{"formula": "silver zinc phosphate", "sg": "P21/c", "case": "O self-interstitial", "xc": "r2SCAN with HSE06 band edges", "zero-phonon energy for hole capture at a centre of charge -1 [eV]": 1.82, "Franck–Condon shift for hole capture at charge -1 [eV]": 0.84, "avg. phonon energy (h⁺ capture at q = -1) [meV]": 26, "lower bound to the Huang-Rhys S factor for hole capture at a centre in charge state -1": 31.9, "classical activation energy for non-radiative capture of a hole by the defect with charge -1 [eV]": 0.29, "luminescence peak if a centre of charge -1 captures a hole radiatively [eV]": 0.98}
{"formula": "In2O3", "sg": "Ia-3", "case": "Sb migration by the interstitial mechanism, bixbyite, charge +5", "xc": "DFT-r2SCAN", "remark": "In r2SCAN a form with the displaced host atom further from the guest, or the host further rearranged, lies up to 1.4 eV below the lowest compact form", "3D migration energy barrier Em [eV]": 1.81}
{"formula": "LaPd2F11", "sg": "I4/mcm", "xc": "DFT-r2SCAN", "average La Bader charge [e]": 2.46, "average Pd Bader charge [e]": 1.94, "average F Bader charge [e]": -0.58}
{"formula": "MgCdTe2", "sg": "R3m", "case": "holes", "xc": "HSE06 + spin-orbit coupling", "(PF/τ)_max (300 K) [×10¹⁰ W/(m K² s)]": 6.5, "(PF/τ)_max (600 K) [×10¹⁰ W/(m K² s)]": 18, "(PF/τ)_max (900 K) [×10¹⁰ W/(m K² s)]": 30}
{"formula": "Sc4GaAsTe2", "sg": "P2/m", "xc": "DFT-r2SCAN", "scandium 3d occupation number per atom": 1.8, "mean energy of the filled scandium 3d states measured from the Fermi level [eV]": -2.25, "gallium 4s occupation number per atom": 1.3, "mean energy of the filled gallium 4s states measured from the Fermi level [eV]": -6.07, "gallium 4p occupation number per atom": 2.7, "mean energy of the filled gallium 4p states measured from the Fermi level [eV]": -1.27}
{"formula": "T-yttrium tantalate", "sg": "I41/a", "case": "F atom occupying an O lattice site", "xc": "r2SCAN with HSE06 band edges", "300 K emission peak width (FWHM) for capture of a VBM hole by the 0 charge state [eV]": 0.69}
{"formula": "eskolaite (chromium(III) oxide)", "xc": "r2SCAN+D4", "local spin moment on Cr [μB]": 2.34, "experiment": "ordered moment = 2.76 μB (corundum, for Cr)"}
{"formula": "Sc4GaSnC2", "sg": "P-6m2", "xc": "DFT-r2SCAN", "450 nm reflectance [%]": 40, "550 nm reflectance [%]": 53, "633 nm reflectance [%]": 55, "650 nm reflectance [%]": 55}
{"formula": "Ca2BiVO6", "sg": "Cmc21", "case": "T/K = 300", "xc": "DFT-r2SCAN", "lattice thermal conductivity κL [W m⁻¹ K⁻¹]": 1.7, "isotopically pure κph [W m⁻¹ K⁻¹]": 1.7, "lattice thermal conductivity of a polycrystal with 100 nm grains [W m⁻¹ K⁻¹]": 1.4, "lattice thermal diffusivity [mm²/s]": 0.78, "isochoric heat capacity per unit volume [MJ/(m³ K)]": 2.21, "heat-capacity-weighted relative anharmonic linewidth (% of phonon frequency)": 3.8}
{"formula": "lithium peroxide", "sg": "P-6m2", "xc": "DFT-r2SCAN", "highest longitudinal piezoelectric constant e [C m⁻²]": 0.74, "effective d33 along the optimum direction [pC/N]": 6.8, "highest piezoelectric d constant for shear deformation [pC/N]": 13.5, "magnitude of dh [pC/N]": 0.0, "highest longitudinal piezoelectric coefficient g [mV m/N]": 87.7, "maximum thickness-mode electromechanical coupling coefficient k_t² [%]": 4.5}
{"formula": "Cu2Al3", "sg": "P-3m1", "xc": "DFT-r2SCAN", "G [GPa]": 65.3, "E-modulus [GPa]": 165, "Poisson ratio (ν)": 0.27, "density ρ [g/cm^3]": 4.75, "bulk modulus B [GPa]": 118, "universal elastic anisotropy (AU)": 1.1}
{"formula": "Ni2SnP", "sg": "Pnma", "xc": "DFT-r2SCAN", "resistivity–mean free path product along the worst axis [×10⁻¹⁶ Ω m²]": 25.2}